Computed values

## half-Heusler TiRhBi
PET-OMAD-S (machine-learned potential) results
lowest ω_opt(Γ) (< 0 if imaginary): 183.9 cm⁻¹
directionally averaged linear coefficient of thermal expansion (CTE) at 300 K: 9.285 ×10⁻⁶ K⁻¹
Grüneisen parameter at 300 K: 1.863
heat capacity at constant pressure (300 K): 71.82 J/(mol K)
third-law entropy at 298.15 K: 103.65 J/(mol K)

## orthorhombic AgAl3 in Cmcm
r2SCAN results
lowest ω_opt(Γ) (< 0 if imaginary): 73.38 cm⁻¹
directionally averaged linear coefficient of thermal expansion (CTE) at 300 K: 18.41 ×10⁻⁶ K⁻¹
Grüneisen parameter at 300 K: 2.215
heat capacity at constant pressure (300 K): 96.92 J/(mol K)
third-law entropy at 298.15 K: 127.56 J/(mol K)

## alpha-arsenic (As)
PET-OMAD-S (machine-learned potential) results
lowest ω_opt(Γ) (< 0 if imaginary): 144.4 cm⁻¹
directionally averaged linear coefficient of thermal expansion (CTE) at 300 K: 20.82 ×10⁻⁶ K⁻¹
linear thermal expansion coefficient perpendicular to the c axis at 300 K: 0.020 ×10⁻⁶ K⁻¹
linear expansion coefficient α∥c at 300 K: 62.44 ×10⁻⁶ K⁻¹
Grüneisen parameter at 300 K: 1.599
heat capacity at constant pressure (300 K): 24.55 J/(mol K)
measured: linear thermal expansion coefficient 15.5 10⁻⁶/K (300 K), linear thermal expansion coefficient 3 10⁻⁶/K (A7, in the basal plane), linear thermal expansion coefficient 47.2 10⁻⁶/K (along c, 298 K), Grüneisen parameter 1.44 (298 K), heat capacity 24.6 J/(mol K) (α, 298 K)

## orthorhombic Ir2Pt in Immm
PET-OMAD-S (machine-learned potential) results
lowest ω_opt(Γ) (< 0 if imaginary): 112.9 cm⁻¹
directionally averaged linear coefficient of thermal expansion (CTE) at 300 K: 7.453 ×10⁻⁶ K⁻¹
Grüneisen parameter at 300 K: 2.515
heat capacity at constant pressure (300 K): 73.02 J/(mol K)
third-law entropy at 298.15 K: 106.71 J/(mol K)

## tetragonal ScNi2Si2 in I4/mmm
PBEsol results
lowest ω_opt(Γ) (< 0 if imaginary): 172.8 cm⁻¹
directionally averaged linear coefficient of thermal expansion (CTE) at 300 K: 9.897 ×10⁻⁶ K⁻¹
Grüneisen parameter at 300 K: 1.690
heat capacity at constant pressure (300 K): 112.50 J/(mol K)
third-law entropy at 298.15 K: 123.65 J/(mol K)

## tetragonal Hf2N2O in I4/mmm
PET-OMAD-S (machine-learned potential) results
lowest ω_opt(Γ) (< 0 if imaginary): 165.7 cm⁻¹
directionally averaged linear coefficient of thermal expansion (CTE) at 300 K: 0.585 ×10⁻⁶ K⁻¹
Grüneisen parameter at 300 K: 0.157
heat capacity at constant pressure (300 K): 94.50 J/(mol K)
third-law entropy at 298.15 K: 107.75 J/(mol K)

## cubic ScZrRh2 in Fm-3m
PET-OMAD-S (machine-learned potential) results
lowest ω_opt(Γ) (< 0 if imaginary): 117.7 cm⁻¹
directionally averaged linear coefficient of thermal expansion (CTE) at 300 K: 10.36 ×10⁻⁶ K⁻¹
Grüneisen parameter at 300 K: 2.047
heat capacity at constant pressure (300 K): 97.04 J/(mol K)
third-law entropy at 298.15 K: 145.68 J/(mol K)

## stannite CZGSe (Cu2ZnGeSe4)
PET-OMAD-S (machine-learned potential) results
lowest ω_opt(Γ) (< 0 if imaginary): 62.66 cm⁻¹
directionally averaged linear coefficient of thermal expansion (CTE) at 300 K: 7.367 ×10⁻⁶ K⁻¹
Grüneisen parameter at 300 K: 0.804
heat capacity at constant pressure (300 K): 190.40 J/(mol K)
third-law entropy at 298.15 K: 296.56 J/(mol K)